KPbBrF2 in Cmcm | r²SCAN | electric field gradient V_zz at Br: 0.80 ×10²¹ V/m² | quadrupole asymmetry parameter for bromine: 0.27 | magnitude of C_Q(Br): 5.97 MHz | highest-frequency Br NQR line: 3.02 MHz | electric field gradient V_zz at F: 4.84 ×10²¹ V/m² | quadrupole asymmetry parameter for fluorine: 0.61
In3AsSb2 in P-3m1, P-3m1 order with 17% unlike pairs | MS-PBEl (remark: doubtful: it includes the strain energy of another functional's geometry) | ΔH_f: -0.01 eV per atom